Calculations on monoclinic SrInBr₂Cl (space group P2₁/m) with r²SCAN+rVV10 yield a formation energy of -1.86 eV atom⁻¹.
With r2SCAN meta-GGA, we obtain for the (1 0 0) monoclinic ordered Ba₀.₅Sr₀.₅SnSe₁.₅S₀.₅ surface (space group P2₁, monoclinic) a surface energy γ of 0.20 J/m2.
With r2SCAN meta-GGA, we obtain for PtCoCaGe$_2$ (space group I$\bar{4}$m2, #119) an avg. Bader charge (Ca) of 1.43 e, an avg. Bader charge (Co) of 0.03 e, an avg. Bader charge (Pt) of -1.13 e and an avg. Bader charge (Ge) of -0.16 e.
Calculations on InTl$_2$NaI$_6$ (space group R3, #146) with r²SCAN+rVV10 yield an average Bader volume of Na of 10.0 Å3, an average Bader volume of Tl of 35.9 Å3, an average Bader volume of In of 17.5 Å3 and an average Bader volume of I of 49.8 Å3.